Computed values

Hf2NbB4 in Immm by PBEsol (remark: doubtful: two programs disagree under PBEsol) => k (589 nm) 3.080
Ga3SbSe2Te4 in Pm by LDA (remark: doubtful) => k (589 nm) 1.910